First-principles data

| Crystal | Space group | Theory | Remark | Result |
|---|---|---|---|---|
| Rb2TcF6 | P-3m1 | r²SCAN | - | net magnetic moment 0.00 μB per formula unit |
| LiGaTe2 | Pna2_1 | r2SCAN+rVV10 | - | net moment per formula unit 0.00 μB |
| CoInGe | P4/nmm | r²SCAN | another spin order may be lower | net magnetic moment 0.72 μB per formula unit |
| La2FeAlO6 | P4/mmm | DFT-LDA | doubtful; another spin order may be lower | net moment 2.48 μB/formula unit |